DFT results

Calculations on K2MnSe2 (space group Ibam, orthorhombic) with r2SCAN+rVV10 yield a conventional cell volume (20 atoms) of 586.6 Å³.
Calculations on NiPSr (space group P63/mmc, hexagonal) with r2SCAN yield a volume of the unit cell (Z = 2) of 119.0 Å³.
With r2SCAN, we obtain for BFe2Ta (space group Cmcm, orthorhombic) a unit-cell volume (16 atoms) of 177.7 Å³.
Calculations on sulvanite-type Cu3Se4V with r2SCAN yield a unit-cell volume (Z = 1) of 173.8 Å³.
Calculations on As2PbZn (space group R3m, rhombohedral) with PBEsol yield a unit cell volume (hexagonal axes) of 313.7 Å³ and a number of atoms in the cell of 12.
Calculations on Ba2Pd4PSb3 (space group P4mm) with PET-OMat-S (machine-learned potential) yield a unit cell volume of 249.9 Å³ and a number of formula units Z of 1.
With PBEsol, we obtain for Br3ClKOV (space group P1, triclinic) a unit cell volume of 178.3 Å³ and a number of formula units Z of 1.
With PBE, we obtain for CoMn3 (space group P4/mmm, tetragonal) (remark: doubtful) a volume of the conventional unit cell (Z = 1) of 46.73 Å³.
Calculations on BaO5PbZr (space group C2/c, monoclinic) with r2SCAN yield a conventional cell volume (Z = 4) of 535.5 Å³.
With r2SCAN, we obtain for diamond cubic Sn a unit cell volume of 282.2 Å³ and a number of atoms in the cell of 8.
With HSE06+D3, we obtain for HfPt2S6 (space group R-3) a conventional cell volume (hexagonal axes, 27 atoms) of 556.0 Å³ and a volume per atom of 20.59 Å³.
Calculations on Al4ZrTi2O12 (space group R-3) with rigid-ion Morse (force field) yield a conventional cell volume (hexagonal axes) of 552.8 Å³ and a number of atoms in the cell of 57.
Calculations on ZrSnS3 (space group Pnma) with PBE+D3 yield a unit cell volume (20 atoms) of 461.0 Å³.
Calculations on Ge2LaRu2 (space group I4/mmm, tetragonal) with PBE yield a cell volume V (Z = 2) of 193.0 Å³.
Calculations on Ti2S2SeTe (space group Cm) with r2SCAN+rVV10 yield a cell volume V of 267.1 Å³ and a number of atoms in the cell of 12.
With r2SCAN+D3(BJ)-ATM, we obtain for O3SnSr (space group Cmcm, orthorhombic) a unit cell volume (Z = 4) of 262.8 Å³.
With WC, we obtain for antifluorite Li2O a unit cell volume (Z = 4) of 100.0 Å³.
Calculations on F4Li2Zn (space group C2/m, monoclinic) with r2SCAN yield a cell volume V of 158.5 Å³, a number of atoms in the cell of 14 and a volume per atom of 11.32 Å³.
With r2SCAN, we obtain for B2CuTi2 (space group P4/mbm, tetragonal) a conventional cell volume (Z = 2) of 107.1 Å³.
With optB88-vdW, we obtain for Au2Er (space group I4/mmm, tetragonal) a unit cell volume of 123.6 Å³, a number of atoms in the cell of 6 and a volume per atom of 20.60 Å³.
Calculations on Sr2Mg2AgP3 (space group P63/mmc) with r2SCAN yield a conventional cell volume of 373.4 Å³ and a number of atoms in the cell of 16.
With PBEsol, we obtain for HfO6Sr2Zr (space group P4/mmm, tetragonal) a cell volume of 139.7 Å³, a number of formula units Z of 1 and a volume per atom of 13.96 Å³.
With r2SCAN, we obtain for B4CoFe3Y4 (space group P-42m, tetragonal) a unit cell volume of 190.1 Å³ and a number of formula units Z of 1.
With MACE-MPA-0 (machine-learned potential), we obtain for Bi2O8PTa (space group Cm, monoclinic) a unit cell volume (Z = 2) of 303.9 Å³.
Calculations on AmO2 (space group Fm-3m) with r2SCAN yield a volume of the unit cell of 155.9 Å³ and a number of atoms in the cell of 12.
With r2SCAN, we obtain for Cd2MgTe4Zn (space group I-4, tetragonal) a cell volume V (16 atoms) of 531.2 Å³.
Calculations on C3Sn2Zr (space group Imm2, orthorhombic) with r2SCAN yield a cell volume V of 196.0 Å³ and a number of formula units Z of 2.
Calculations on Ti4FeRh (space group P4/mmm) with MS-PBEl yield a cell volume V of 88.55 Å³ and a number of formula units Z of 1.
Calculations on As2In5N3 (space group R3m, rhombohedral) with PET-OMat-S (machine-learned potential) yield a cell volume (hexagonal axes) of 624.1 Å³ and a number of atoms in the cell of 30.
With r2SCANh, we obtain for AlNbO4 (space group I41md) a volume of the unit cell of 245.5 Å³, a number of formula units Z of 4 and a volume per atom of 10.23 Å³.
Calculations on Pb2STe (space group R-3m, rhombohedral) with PET-MAD-S 1.6 (machine-learned potential) yield a volume of the conventional unit cell (hexagonal axes) of 369.3 Å³, a number of formula units Z of 3 and a volume per atom of 30.77 Å³.
Calculations on CuMo6Ti5 (space group Immm, orthorhombic) with HSE06 yield a cell volume V (24 atoms) of 364.5 Å³.